CoPt3Si8 (No. 221) by hybrid DFT (HSE06) -> conventional cell volume (12 atoms) 178.6 Å³, volume per atom 14.89 Å³
CuAlTe2 (No. 40) by hybrid DFT (HSE06) -> cell volume 886.1 Å³, number of atoms in the cell 32, volume per atom 27.69 Å³